First-principles data

1. RuNbK2O6 in No. 225: MACE-MPA-0 (machine-learned potential) unit-cell volume (40 atoms) 511.7 Å³
2. HfAsI in No. 156: PBE+D3(BJ) unit cell volume (Z = 1) 81.79 Å³, volume per atom 27.26 Å³